r2SCAN predicts that Ir2NiFe [I-4m2] has a unit-cell volume of 103.0 Å³ and a number of formula units Z of 2.
PBE predicts that B11 CuTi has a volume of the conventional unit cell (Z = 2) of 57.62 Å³.
PBE predicts that Co2GaSn [P4/mmm] has a unit cell volume of 55.59 Å³ and a number of atoms in the cell of 4.
r2SCAN+rVV10 predicts that ZrSe4 [P21] has a unit cell volume of 735.0 Å³ and a number of atoms in the cell of 30.
PBE predicts that RuGaKO4 [C2] has a unit cell volume of 242.2 Å³, a number of formula units Z of 2 and a volume per atom of 17.30 Å³.
SevenNet-l3i5 (machine-learned potential) predicts that CuBeP [P63mc] has a cell volume of 82.39 Å³ and a number of atoms in the cell of 6.
r2SCAN+rVV10 predicts that RaB2O4 [Pbcn] has a cell volume V (Z = 4) of 413.6 Å³.
r2SCAN gives Bi2GaZr6 [P-62m] a unit cell volume of 205.6 Å³ and a number of atoms in the cell of 9.